alpha-Mg3As2 was studied in r2SCAN+rVV10, where its volume of the unit cell (Z = 16) equals 1875 Å³.

Within GGA-PBE, cesium silver vanadium telluride (CsAg2VTe4) (space group Pma2, No. 28) is found to have a unit-cell volume of 649.0 Å³, a number of atoms in the cell of 16 and a volume per atom of 40.56 Å³.

Within rSCAN, the Mo-Ru compound MoRu (space group R-3m, No. 166) is found to have a conventional cell volume (hexagonal axes, Z = 3) of 87.59 Å³.

Within r2SCAN+D3(BJ)-ATM, strontium calcium bismuth oxide (SrCaBi2O6) (space group R3, No. 146) is found to have a conventional cell volume (hexagonal axes) of 452.6 Å³ and a number of formula units Z of 3.